formula; space group; theory; remark; unit cell volume [Å³]; number of atoms in the cell; volume per atom [Å³]
trigonal Se; P3221; r²SCAN+D4; doubtful: it relaxed to a cell whose proportions differ from the given one's by over 8%; 81.96; 3; 27.32